| formula | symmetry | case | functional | remark | result |
|---|---|---|---|---|---|
| RbHfF5 | Cmce, no. 64 | - | r2SCAN | - | mean on-site interatomic force constant (IFC) for Rb 30 N/m; mean on-site interatomic force constant (IFC) for Hf 472 N/m; mean on-site interatomic force constant (IFC) for F 132 N/m |
| GeSi5 | C222, no. 21 | (001)-plane biaxial strain: +1.5% | r2SCAN | - | calculated E_g 0.52 eV |
| cubic LuMg(100) on cubic CaS(100) | - | - | r2SCAN+rVV10 | this method failed a lab check: work of separation | interfacial work of separation 0.946 J m⁻² |
| orthorhombic perovskite BaTiO3(010) on orthorhombic GeSe(001) | - | - | r2SCAN+rVV10 | - | interfacial work of separation 0.70 J m⁻²; minimum atom–atom distance between film and substrate 1.84 Å; interfacial dipole shift -0.28 eV |
| Sr2MnSnSe5 | Cmc2_1, no. 36 | - | r2SCAN+rVV10 | - | volume per atom 26.6 Å³ per atom |
| BaSc2S3 | P-3m1, no. 164 | - | r2SCAN | - | elastic modulus c11 131 GPa; elastic modulus c12 37.7 GPa; elastic modulus c13 62.2 GPa; elastic modulus c33 132 GPa; elastic modulus c44 63.8 GPa; elastic modulus c14 21.1 GPa |
| Mn2AlCr3S8 | R-3m, no. 166 | 300 K | r2SCAN | - | κ_lat 16 W m-1 K-1; lattice contribution to thermal conductivity in the isotopically pure limit 17 W m-1 K-1; lattice contribution to the thermal conductivity with 100 nm grains 7.4 W m-1 K-1; phonon thermal diffusivity D_ph 8.3 mm²/s; C_V/V 1.97 MJ/(m³ K); anharmonic linewidth/frequency (heat-capacity-weighted, %) 0.66 |
| VWP4 | Cm, no. 8 | - | r2SCAN | - | elastic modulus c44 149 GPa; elastic modulus c55 134 GPa; elastic modulus c66 118 GPa; elastic modulus c15 -2.3 GPa; elastic modulus c25 6.4 GPa; elastic modulus c35 2.6 GPa |
| orthorhombic Pt2Ge3(100) on face-centered cubic Au(110), coincidence cell 2 | - | - | r2SCAN+rVV10 | - | interfacial work of separation 2.39 J m⁻²; minimum atom–atom distance between film and substrate 2.50 Å; ΔΦ (Pt2Ge3 relative to Au) -0.334 eV |
| Er3Pt2Ga9 | Immm, no. 71 | - | r2SCAN | - | volume per atom 17.9 Å³ per atom |
| V6RhAu | Pm-3, no. 200 | - | r2SCAN | - | calculated SOC-corrected band gap 0.00 eV |
| cubic Rb2KScF6 | - | - | r2SCAN | - | ratio of bulk modulus to shear modulus 2.41; longitudinal speed of sound 4.28 km s⁻¹; v_t 2.21 km s⁻¹; Debye sound velocity v_D 2.48 km s⁻¹; Debye temperature T_D 279 K; minimum lattice thermal conductivity κ_min 0.70 W m-1 K-1 |
| RaCdF4 | Cmc21 | - | r2SCAN | - | electron DOS mass m_de 0.51 m_0; effective DOS N_c (T = 300 K) 9.1e+18 cm⁻³; energy difference between the first and second conduction bands 2.18 eV; hole effective mass 1.9 m_0; hole DOS mass m_dh 8.9 m_0; valence band effective density of states N_v at 300 K 6.6e+20 cm⁻³ |
| Ca3Mg7In4 | C2/m, no. 12 | - | r2SCAN | - | mean Bader basin volume V_Bader of Ca 16.6 Å³; mean Bader basin volume V_Bader of Mg 12.7 Å³; mean Bader basin volume V_Bader of In 56.4 Å³ |
| SrGa2GeN4 | Cmc21 | - | r2SCAN | - | crystallographic density D_x 5.68 g cm⁻³; energy above the lowest-energy combination of other phases 136 meV/atom; cohesive energy (E_coh) 4.37 eV atom⁻¹ |
| LaNpO2I2 | P4mm, no. 99 | - | r2SCAN+rVV10 | - | E above hull 30 meV/atom; cohesive energy (E_coh) 5.83 eV atom⁻¹; crystallographic density D_x 7.17 g cm⁻³; energy of formation including the spin-orbit interaction -2.835 eV atom⁻¹ |
| Rb3TlCl4 | I4/mmm, no. 139 | (100)-plane biaxial strain: +1.5% | DD-RSH-CAM | - | calculated E_g 6.61 eV |
| MgTi3V5O16 | P1, no. 1 | - | r2SCAN+U | - | elastic modulus c24 -1.5 GPa; elastic modulus c25 3.5 GPa; elastic modulus c26 -5.7 GPa; elastic modulus c34 -2.5 GPa; elastic modulus c35 -4.5 GPa; elastic modulus c36 -2.5 GPa |
| CsTe4 | P2_1/c, no. 14 | - | r2SCAN+rVV10 | - | electron effective mass 0.68 m_0 |
| Ba2AcPaAs4 | P2/m, no. 10 | - | r2SCAN+rVV10 | - | electric field gradient (EFG) V_zz at actinium nuclei 12.1 ×10²¹ V/m²; asymmetry parameter η of the Ac EFG tensor 0.68 |
| SrRh4Si3 | P21/m | - | r2SCAN | - | ρ_ph(300 K) along the best-conducting direction (r2SCAN) 23.22 uOhm cm; resistivity anisotropy ρ_max/ρ_min (r2SCAN) 3.66; electrical resistivity due to phonon scattering at 77 K, calculated with Ziman's formula and the r2SCAN functional 4.44 uOhm cm; temperature coefficient of the phonon-limited resistivity at 300 K in r2SCAN 0.379 % per K; electron transport lifetime τ_tr at 300 K (Drude model, r2SCAN) 15.9 fs; intraband plasma energy at the r2SCAN level 3.07 eV |
| Sr2Pt4In3 | Cmce, no. 64 | - | r2SCAN | - | imaginary part of the interband dielectric function at 0.5 eV 84; imaginary part of the interband dielectric function at 0.75 eV 62; imaginary part of the interband dielectric function at 1 eV 44; imaginary part of the interband dielectric function at 1.25 eV 30; imaginary part of the interband dielectric function at 1.5 eV 20; imaginary part of the interband dielectric function at 2 eV 12 |
| MgFe2Rh3 | P4/mmm | - | r2SCAN + SOC | - | orbital magnetic moment of iron with spins along c 0.050 μ_B |
| HgPb3Se2Te2 | Cmmm, no. 65 | (010)-plane biaxial strain: +2.4%, cell clamped out of plane | PBEsol | doubtful | strain energy per atom 14.04 meV/atom |